Q: What does DD-RSH-CAM give for a N_Se center in BaCu2GeSe4 in P3121, trigonal (site 6c at 0.11 0.77 0.5)?
A: The transition level above valence band (0/-1) is 0.89 eV and the transition level below conduction band (0/-1) is 1.24 eV.

Q: What does HSE06 give for C on Ga's site next to Sn on Ga's site in wurtzite GaN in P63mc?
A: The transition level above valence band (+2/0) is 2.17 eV and the transition level below conduction band (+2/0) is 1.03 eV.

Q: What does r²SCAN+rVV10 with HSE06 band edges give for a N_S center in tungsten(IV) sulfide (WS2) in P-6m2, hexagonal (site 2h at 1/3 2/3 0.08) (remark: further charges may be stable)?
A: The transition level above valence band (0/-1) is 0.28 eV and the transition level below conduction band (0/-1) is 1.40 eV.

Task: estimate the r²SCAN with HSE06 band edges result for a v_Bi center in SrBi6O4(PO4)4 in P-1, triclinic (site 2i at 0.33 0.13 0.51) (remark: further charges may be stable).
Answer: transition level above valence band (+2/+1) 0.57 eV, transition level below conduction band (+2/+1) 4.37 eV, transition level above valence band (+1/-3) 1.40 eV and transition level below conduction band (+1/-3) 3.53 eV

Q: What does r2SCAN give for a nearest-neighbor Al_Si–Mg_Si pair in α-quartz silicon(IV) oxide?
A: The transition level above valence band (-1/-2) is 2.33 eV.

Task: estimate the HSE06 result for a nearest-neighbor S_P–v_P pair in indium monophosphide (InP) (remark: at or just beyond a band edge in HSE06).
Answer: transition level above valence band (+4/+2) -0.07 eV and transition level below conduction band (+4/+2) 1.42 eV

Q: What does r²SCAN+rVV10 with HSE06 band edges give for Sb on Ge's site in PdGeS3 in C2/m?
A: The transition level above valence band (+1/0) is 1.28 eV, the transition level below conduction band (+1/0) is 0.95 eV, the transition level above valence band (0/-1) is 1.71 eV and the transition level below conduction band (0/-1) is 0.51 eV.

Q: What does HSE06 give for a Zn_Ga center in monoclinic digallium trisulfide (site 4a at 0.16 0.4 0.49) (remark: further charges may be stable)?
A: The transition level above valence band (0/-1) is 0.61 eV and the transition level below conduction band (0/-1) is 2.34 eV.

Task: estimate the PBE0 result for a Ba_Hf center in monoclinic hafnium(IV) oxide (remark: the host may rearrange around Ba_Hf(0)).
Answer: transition level above valence band (0/-2) 1.95 eV

Q: What does HSE06 give for an Al_Mg center in MgZnSe2 in Cm, monoclinic (site 2a at 0.25 0 0.74)?
A: The transition level above valence band (+1/0) is 2.96 eV and the transition level below conduction band (+1/0) is 0.04 eV.

Task: estimate the r²SCAN+rVV10 with HSE06 band edges result for Te on Zn's site in ZnBeTe2 in Pmn21.
Answer: transition level above valence band (+2/+1) 0.06 eV, transition level below conduction band (+2/+1) 2.51 eV, transition level above valence band (+1/0) 0.42 eV, transition level below conduction band (+1/0) 2.15 eV, transition level above valence band (0/-1) 1.32 eV and transition level below conduction band (0/-1) 1.25 eV

Task: estimate the HSE06 result for an Ag_Ba center in BaYAgSe3 in Cmcm, orthorhombic.
Answer: transition level above valence band (0/-1) 0.03 eV and transition level below conduction band (0/-1) 2.04 eV

Task: estimate the r²SCAN with HSE06 band edges result for Cu on As's site in Cu6As4S9 in P1 (site 1a at 0.26 0.75 1.0) (remark: further charges may be stable).
Answer: transition level above valence band (0/-1) 0.02 eV, transition level below conduction band (0/-1) 1.09 eV, transition level above valence band (-1/-2) 0.29 eV and transition level below conduction band (-1/-2) 0.81 eV

Task: estimate the r²SCAN with HSE06 band edges result for an Al_C center in 10H-carborundum in P3m1, trigonal (site 1b at 1/3 2/3 0.18).
Answer: transition level above valence band (+2/+1) 0.85 eV and transition level below conduction band (+2/+1) 2.05 eV

Q: What does HSE06 give for an Al_S center in strontium thioaluminate (SrAl2S4) in Fddd, orthorhombic (site 32h at 0.0 0.25 0.67) (remark: further charges may be stable)?
A: The transition level above valence band (+3/+1) is 1.84 eV, the transition level below conduction band (+3/+1) is 2.97 eV, the transition level above valence band (+1/0) is 2.59 eV, the transition level below conduction band (+1/0) is 2.22 eV, the transition level above valence band (0/-1) is 3.65 eV and the transition level below conduction band (0/-1) is 1.16 eV.

Task: estimate the HSE06 result for a v_Ca center in CaZr2TeO8 in Cmmm, orthorhombic (remark: further charges may be stable).
Answer: transition level above valence band (+2/0) 0.74 eV, transition level below conduction band (+2/0) 3.19 eV, transition level above valence band (0/-2) 1.34 eV and transition level below conduction band (0/-2) 2.60 eV

Task: estimate the r2SCAN result for a nearest-neighbor As_Te–v_Cd pair in cadmium(II) telluride (CdTe) (remark: As_Te–v_Cd(+3) can rearrange into a lower defect; As_Te–v_Cd(+2) can rearrange into a lower defect; As_Te–v_Cd can rearrange into a lower defect).
Answer: transition level above valence band (+3/+2) 0.21 eV

Q: What does r²SCAN+rVV10 with HSE06 band edges give for a v_La center in La2CuGaSe5 in Cmc21, orthorhombic (site 4a at 0 0.13 0.38)?
A: The transition level above valence band (-2/-3) is 0.74 eV and the transition level below conduction band (-2/-3) is 0.66 eV.

Q: What does HSE06 give for a Nb_Sn center in 1T-stannic selenide?
A: The transition level above valence band (+1/0) is 0.65 eV and the transition level below conduction band (+1/0) is 0.65 eV.

Task: estimate the r²SCAN+rVV10 with HSE06 band edges result for a H_i center in dialuminum triselenide (Al2Se3) in Cc, monoclinic.
Answer: transition level above valence band (+1/-1) 1.51 eV and transition level below conduction band (+1/-1) 1.46 eV

Task: estimate the HSE06 result for a nearest-neighbor v_Ca–F_i pair in cubic calcium difluoride (remark: the host may rearrange around v_Ca–F_i(+2); the host may rearrange around v_Ca–F_i(+1)).
Answer: transition level above valence band (+2/+1) 0.57 eV and transition level below conduction band (+2/+1) 8.88 eV

Task: estimate the r²SCAN with HSE06 band edges result for a v_S center in Hf2N2S in P-3m1, trigonal (remark: further charges may be stable).
Answer: transition level above valence band (+2/+1) 1.21 eV, transition level below conduction band (+2/+1) 0.56 eV, transition level above valence band (+1/0) 1.54 eV and transition level below conduction band (+1/0) 0.23 eV

Q: What does HSE06 give for interstitial O in delafossite AgInO2 in R-3m?
A: The transition level above valence band (+1/0) is 0.38 eV, the transition level below conduction band (+1/0) is 1.24 eV, the transition level above valence band (0/-1) is 1.57 eV and the transition level below conduction band (0/-1) is 0.05 eV.

Q: What does r²SCAN+rVV10 with HSE06 band edges give for a C_As center in chalcopyrite-ordered Ga2SbAs?
A: The transition level above valence band (0/-1) is 0.01 eV and the transition level below conduction band (0/-1) is 1.05 eV.